First-principles data

formula  space group  case  theory  result
LiRbSe  P4/nmm, #129  under uniaxial strain of -2.4% in the [100] direction  PBEsol  calculated lowest direct band-gap energy E_dir 2.407 eV
ScBa₂O₃F  P4/nmm, #129  under uniaxial strain of -0.8% in the [001] direction  HSE06  calculated lowest direct band-gap energy E_dir 5.282 eV; strain-induced change in total energy 0.334 meV per atom; uniaxial tensile stress (negative in compression) -0.803 GPa